DFT results

Crystal, Space group, System, Method, Remark, Result
Hf2TaMn3, P63/mmc, -, r2SCAN+SOC, -, "orbital moments (spins along [120], Mn) -0.027 μB"
Bi2Li2NaY, P-3m1, -, DFT-r2SCAN, -, calculated band gap 0.12 eV
Li3N4O12Tl, R32, -, DFT-r2SCAN, -, field gradient Vzz (Li) 0.04 ×10²¹ V/m²; field gradient's asymmetry (Li) 0.42; quadrupole coupling size (Li) 0.039 MHz; highest NQR line (Li) 0.020 MHz; field gradient Vzz (Tl) -8.34 ×10²¹ V/m²; field gradient's asymmetry (Tl) 0.00
Al4Cu3Sr2Zn, P-4m2, -, DFT-r2SCAN, -, width of hyperbolic range 0.00 eV; mean interband ε2 from 800 to 2500 nm 29
C7H8BrNO2, P21/c, -, DFT-HSE06, -, calculated least direct gap 3.89 eV; calculated band gap with spin-orbit coupling 3.83 eV
CsIr2Sb2, I4/mmm, 193Ir Mössbauer spectrum, r2SCAN+rVV10, -, isomer shift against Ir metal (Ir) -0.89 mm/s
Al2Se5Zn2, Cmc21, -, DFT-r2SCAN, -, net magnetic moment 0.00 μB per atom
CuAlBr4, P-42c, "interstitial H, in the growth that favours it most", r2SCAN+rVV10 with HSE06 band edges, -, formation energy with Fermi level in mid gap 1.90 eV
Al8PdRh2, P-1, -, DFT-r2SCAN, -, states at the Fermi level per eV per atom of its element (Rh 4d) 0.20; states at the Fermi level per eV per atom of its element (Pd 4d) 0.14; states at the Fermi level per eV per atom of its element (Al 3p) 0.26
CaMo3O(PO4)3, P21/m, -, r2SCAN+U, -, energy above hull 43 meV/atom; density 4.01 g/cm³
Na2SbScSe4, P2/m, -, DFT-HSE06, -, calculated least direct gap 1.86 eV; calculated band gap with spin-orbit coupling 1.72 eV; calculated least direct gap with spin-orbit coupling 1.78 eV
CuGa3Sr2Zn4, P-4m2, -, DFT-r2SCAN, -, bulk modulus 62 GPa
Ba2InSn2, C2/m, -, DFT-r2SCAN, -, resistivity times mean free path along worst axis 186 ×10⁻¹⁶ Ω m²
Ga7La3Pd4, C2/m, -, DFT-r2SCAN, -, unscreened plasma energy of free electrons 2.99 eV; least unscreened plasma energy over polarisations 2.38 eV; lowest plasmon 13.17 eV; plasmonic quality −ε1/ε2 at 633 nm 0.45; sunlight absorbed by an opaque piece 36 %; daylight through a 10 nm film 23 %
Ni2PdRuSi8, P4/mmm, -, DFT-PBEsol, doubtful, density of states within about 0.4 eV of the Fermi level 0.249 states/eV per atom
Br8H2PuTl, P-1, -, r2SCAN+rVV10, -, net magnetic moment 0.00 μB per atom